Computed values

With PBEsol+DMFT, we obtain for lanthanum nickel tin silicide (LaNiSnSi) (space group Cmcm, No. 63) a γel of 4.228 mJ/(mol K²).

With PBEsol+DMFT, we obtain for A15 Cr3Ir a γel of 22.228 mJ/(mol K²).

Calculations on hafnium vanadium tantalum germanide (HfVTa2Ge2) (space group I4mm, No. 107) with PBEsol+DMFT yield a γel of 13.092 mJ/(mol K²).

With PBEsol+DMFT, we obtain for nickel silver carbide (Ni3AgC) (space group Pm-3m, No. 221) a γel of 30.690 mJ/(mol K²).

With PBEsol+DMFT, we obtain for strontium ruthenium oxide (SrRu2O6) (space group P-31m, No. 162) (biaxially strained by +0.8% in the (10-10) plane) a γel of 9.765 mJ/(mol K²).

With PBEsol+DMFT, we obtain for ZrTiNbN3 (space group P3m1) a γel of 6.120 mJ/(mol K²).

With PBEsol+DMFT, we obtain for palladium nickel oxide (PdNiO2) (space group R-3m, No. 166) (biaxially strained by +0.5% in the (0001) plane) a γel of 27.036 mJ/(mol K²).

With PBEsol+DMFT, we obtain for TaV2N3 (space group P4/mmm) a γel of 15.186 mJ/(mol K²).

With PBEsol+DMFT, we obtain for B20 CoSi (space group P2_13, No. 198) a γel of 0.976 mJ/(mol K²). When it is measured, the Sommerfeld coefficient is 1.3 mJ/(mol K²).

Calculations on silver cadmium vanadium telluride (Ag2CdVTe4) (space group I-42m, No. 121) (uniaxially strained by -0.5% along [001]) with PBEsol+DMFT yield a γel of 32.192 mJ/(mol K²).

Calculations on lutetium titanium germanide (LuTiGe) (space group P4/nmm, No. 129) with PBEsol+DMFT yield a γel of 6.684 mJ/(mol K²).

Calculations on a (0001)-oriented slab of cobalt silicide (Co2Si3) (thickness ~9 Å, Ge replacing the outermost Si atoms) with PBEsol+DMFT yield a γel of 11.285 mJ/(mol K²).